Simulation summary

We ran r2SCAN on Nb4O5 (I4/mmm, #139) and found that its conventional cell volume (Z = 2) is 240.1 Å³.
We ran r2SCAN on Hf2Ir5Be2Al (P4/mbm, #127) and found that its conventional cell volume (Z = 2) is 276.0 Å³.
When SrCaB2O5 (Pbca, #61) is calculated with r2SCAN, the conventional cell volume (72 atoms) is 904.3 Å³.
We ran r2SCAN on W2Mo8AlNi (P-1, #2) and found that its conventional cell volume (12 atoms) is 182.9 Å³.
When HfTi2N2 (R-3m, #166) is calculated with r2SCAN, the conventional cell volume (hexagonal axes) is 181.8 Å³ and the number of formula units Z is 3.
When CuZnO2 (P-4m2) is calculated with PBE, the conventional cell volume is 48.19 Å³, the number of formula units Z is 1 and the volume per atom is 12.05 Å³.
We ran PBEsol on chalcopyrite AgAlS2 and found that its conventional cell volume is 330.7 Å³ and its number of atoms in the cell is 16.
When AgCr2F7 (Imma, #74) is calculated with r2SCAN, the conventional cell volume (40 atoms) is 555.2 Å³.